Computed values

antiperovskite GaNNi3 / r²SCAN / conventional cell volume (Z = 1) 52.75 Å³
Fe3Ti (Pm-3m) / MACE-MPA-0 (machine-learned potential) / unit cell volume (Z = 1) 49.94 Å³ / volume per atom 12.48 Å³
BaCaF4 (P4/mmm) / MACE-MPA-0 (machine-learned potential) / cell volume 104.0 Å³ / number of formula units Z 1 / volume per atom 17.34 Å³
Nb5Mo (P4/mmm) / BLYP / conventional cell volume 110.2 Å³ / number of formula units Z 1
PtSiTa (Cmcm) / vdW-DF-cx / volume of the conventional unit cell 183.6 Å³ / number of atoms in the cell 12
Ag12GaPt3 (Im-3m) / PET-MAD-S 1.6 (machine-learned potential) / conventional cell volume (32 atoms) 537.1 Å³ / volume per atom 16.78 Å³
Pd5Sn (Cmme) / r²SCAN / unit cell volume 375.0 Å³ / number of formula units Z 4
Bi3Na7O10 (P-1) / r²SCAN / cell volume (Z = 1) 263.0 Å³
Ge3Ta2 (I4/mmm) / r2SCAN+SOC / volume of the unit cell 163.1 Å³ / number of formula units Z 2
KMo4O12 (Cmm2) / r2SCAN+rVV10 / unit cell volume 522.9 Å³ / number of atoms in the cell 34
AgGaSrZn2 (I4mm) / PET-MAD-S 1.6 (machine-learned potential) / cell volume 209.3 Å³ / number of atoms in the cell 10
K3B6O10Cl (R3m) / r²SCAN / cell volume V (hexagonal axes) 778.8 Å³ / number of atoms in the cell 60
Ba6Ca7Sr16 (I4/mmm) / r²SCAN / volume of the unit cell (Z = 2) 3394 Å³
Ge2Sb4Se3Te5 (R3m) / rev-vdW-DF2 / unit cell volume (hexagonal axes) 1223 Å³ / number of formula units Z 3
Hf2ZrTiNb2N6 (C2) / GGA-PBEsol / unit cell volume 260.4 Å³ / number of atoms in the cell 24
AgTeI (C2/m) / GGA-PBEsol / unit cell volume (Z = 4) 368.5 Å³
lithium sodium carbonate (C2/m) / MACE-MPA-0 (machine-learned potential) / unit cell volume 279.3 Å³ / number of formula units Z 4 / volume per atom 11.64 Å³
cesium hexachlorogermanate (Fm-3m) / PET-MAD-S 1.6 (machine-learned potential) / cell volume V (36 atoms) 1101 Å³ / volume per atom 30.59 Å³
Ba2LaSbO6 (Fm-3m) / OFR2 / unit cell volume 642.5 Å³ / number of formula units Z 4
Pb3SSe2 (C2/c) / PET-OMAD-S (machine-learned potential) / cell volume 660.5 Å³ / number of atoms in the cell 24 / volume per atom 27.52 Å³
GeMnZr (Pnma) / r²SCAN / unit cell volume (12 atoms) 204.7 Å³
C16 Zr2Ni (I4/mcm) / MACE-MPA-0 (machine-learned potential) / unit cell volume (Z = 4) 224.4 Å³
BiO5Rb5 (P1) / r²SCAN / cell volume 247.7 Å³ / number of atoms in the cell 11
C3N6Si2 (R-3c) / HSE / volume of the conventional unit cell (hexagonal axes) 1730 Å³ / number of atoms in the cell 66
body-centered orthorhombic beryllium hydride / GGA-PBEsol / cell volume 263.9 Å³ / number of atoms in the cell 36
Na6SiTe (P-6m2) / optB88-vdW (remark: doubtful: the cell isn't fully relaxed) / cell volume V 229.0 Å³ / number of atoms in the cell 8 / volume per atom 28.63 Å³
CrO12RuSr4Tc2 (P4/m) / r2SCAN+U / conventional cell volume 241.2 Å³ / number of formula units Z 1 / volume per atom 12.06 Å³
CoInNiZr (F-43m) / DFT-LDA (remark: doubtful) / cell volume (Z = 4) 232.4 Å³
Mg2SSe4Zn3 (Cm) / r²SCAN / cell volume V 468.4 Å³ / number of formula units Z 2
Ba2PbO3 (P-1) / r²SCAN / unit cell volume 269.0 Å³ / number of formula units Z 2
AlB5V4 (Amm2) / PET-OMAD-S (machine-learned potential) / conventional cell volume (20 atoms) 186.8 Å³
La2O3 (Pbcn) / optB86b-vdW / unit-cell volume 341.6 Å³ / number of formula units Z 4